DFT results

With r2SCAN+U, we obtain for Ca2LaCu2GaO7 (space group Ima2) a net magnetic moment of 0.00 μB/atom.

With DFT-r2SCAN, we obtain for ZnAu3Sr4 (space group Pmm2, no. 25) a net magnetic moment of 0.00 μB/atom.

With DFT-r2SCAN, we obtain for Ir2Sc2FeNa3O9 (space group P6_3/mmc, no. 194) a net magnetic moment of 0.00 μB/atom.

Calculations on Fe2TiO4 (space group Fd-3m) with WC yield a net magnetic moment of 1.14 μB/atom. Experiment gives Fe2TiO4 (Fd-3m) a saturation moment per atom of 0.029 μB (ulvöspinel, in a saturating field, approximate; weak net moment of a nominal antiferromagnet).

With r2SCAN+rVV10, we obtain for Rh2O3(II)-type In2O3 a net magnetic moment of 0.00 μB/atom.

With DFT-r2SCAN, we obtain for Rh3Fe2Mn (space group P4/mmm, no. 123) a net magnetic moment of 2.31 μB/atom.

Calculations on Na6Ho8O18 (space group P2_1/c, no. 14) with r2SCAN0 (remark: 4f moments left out) yield a net magnetic moment of 0.00 μB/atom.

Calculations on W15Ge (space group Pm-3m) with DFT-r2SCAN yield a net magnetic moment of 0.00 μB/atom.